At the r2SCAN with HSE06 band edges level, Dy_K in KSi2P3 (C2/c) (8f site, fractional coordinates 0.17, 0.44, 0.43) (remark: further charges may be stable; 4f levels left out) shows a double donor level (2+/+) above Ev of 1.62 eV and a double donor level (2+/+) below Ec of 0.06 eV.

At the HSE06 level, N_O in CaGe4O9 (C2) (Wyckoff position 2a (0, 0.23, 0)) shows an acceptor level (0/-) above Ev of 2.46 eV and an acceptor level (0/-) below Ec of 2.70 eV.

At the HSE06 level, F on O's site next to F on O's site in wurtzite BeO (P63mc) (remark: F_O–F_O(-3) may not be converged) shows a triple acceptor level (2-/3-) above Ev of 8.54 eV and a triple acceptor level (2-/3-) below Ec of 1.04 eV.

According to r2SCAN with HSE06 band edges, interstitial H in Ba3W2O9 (R-3c) has a transition level (+/-) above Ev of 3.83 eV and a transition level (+/-) below Ec of 1.18 eV.

According to DD-RSH-CAM, V_Se in lanthanum fluoroselenide (LaSeF) (P6_3/mmc) (remark: further charges may be stable) has a double donor level (2+/+) above Ev of 2.75 eV and a double donor level (2+/+) below Ec of 0.31 eV.

According to HSE06, F_Te in CuAlTeS (Cc) has a transition level (+/-) above Ev of 1.48 eV and a transition level (+/-) below Ec of 1.00 eV.

According to HSE06, N on O's site in alpha-TeO2 (P41212) has a triple donor level (3+/2+) above Ev of 1.16 eV and a triple donor level (3+/2+) below Ec of 3.00 eV.

According to r2SCAN, C on Al's site next to C on O's site in alpha-Al2O3 (R-3c) (remark: C_Al–C_O(+5) may not be converged; the host may rearrange around C_Al–C_O(+4); the host may rearrange around C_Al–C_O(+5); a level of C_Al–C_O may be missing) has a transition level (5+/4+) above Ev of 0.28 eV.

At the r2SCAN with HSE06 band edges level, v_V in brannerite-type magnesium metavanadate shows a triple donor level (3+/2+) above Ev of 0.42 eV, a triple donor level (3+/2+) below Ec of 3.74 eV, a double donor level (2+/+) above Ev of 1.22 eV, a double donor level (2+/+) below Ec of 2.93 eV, a donor level (+/0) above Ev of 1.50 eV and a donor level (+/0) below Ec of 2.66 eV.

At the HSE06 level, O vacancy in amorphous LaAlO3 (mean over sites) (remark: this method failed its lab check; a learned potential made the glass) shows a double donor level (2+/+) above Ev of 3.64 eV, a double donor level (2+/+) below Ec of 1.62 eV, a donor level (+/0) above Ev of 3.55 eV, a donor level (+/0) below Ec of 1.72 eV, an acceptor level (0/-) above Ev of 4.78 eV and an acceptor level (0/-) below Ec of 0.48 eV.

At the r2SCAN with HSE06 band edges level, a native vanadium interstitial in columbite-type zinc metavanadate (remark: further charges may be stable) shows a donor level (+/0) above Ev of 2.67 eV and a donor level (+/0) below Ec of 0.84 eV.

According to HSE06, C_As in Ba13Sn8Si6As22 (I-42m) (on the 8g position, fractional coordinates 0.19, 0, 0.5) (remark: further charges may be stable) has an acceptor level (0/-) above Ev of 0.14 eV and an acceptor level (0/-) below Ec of 1.04 eV.